Calculated properties

| compound | space group | case | method | result |
|---|---|---|---|---|
| CoCu2 | P-3m1, no. 164 | (0001) plane strained biaxially by +3% | DFT-PBEsol | lattice constant a 2.552 Å; lattice constant c 6.086 Å; density 8.998 g/cm³; mean distance to the nearest neighbour 2.499 Å; shortest distance from Cu to its first shell of neighbours 2.499 Å; longest distance from Cu to its first shell of neighbours 2.552 Å |
| KPbPuCl6 | P4_2nm, no. 102 | - | r²SCAN+rVV10 | volume 33.0 Å³/atom |
| Ca2SnO4 (calcium orthostannate) | P2_1/m, no. 11 | external pressure of 4 GPa | DFT-r2SCAN | lowest optical phonon at the zone centre (negative if imaginary) -140.3 cm⁻¹; mean electronic relative permittivity 3.361; long-wavelength refractive index (mean over directions) 1.833 |
| Hf2ZrNbO8 | C2/m, no. 12 | - | DFT-PBEsol | density of states within about 0.4 eV of the Fermi level 0.431 states/eV per atom |
| UPtAl(11-21) surface | P-62m, no. 189 | outermost layer 2 Pt, subsurface 2 U | DFT-r2SCAN | work function 3.37 eV |
| ordered W0.75Mo0.25B | Imm2, no. 44 | - | DFT-r2SCAN | states at the Fermi level 0.29 per eV per atom |
| SrPbSIF | P4/nmm, no. 129 | - | optB86b-vdW | density 5.56 g/cm³; energy above competing phases 43 meV/atom |
| YMgNiBi2 | R3m, no. 160 | - | HSE06+D3 | density 8.50 g/cm³; energy above competing phases 46 meV/atom |